DFT results

We ran r2SCAN+U and HSE06 on Ba2ScWO6 (space group R-3m) and found that its static dielectric constant κ is 30.0.

We ran r2SCAN+U on O$_{8}$Si$_{2}$UY (space group I$\bar{4}$m2) and found that its avg. Bader charge (Y) is 2.32 e, its avg. Bader charge (U) is 3.03 e, its avg. Bader charge (Si) is 3.31 e and its avg. Bader charge (O) is -1.50 e.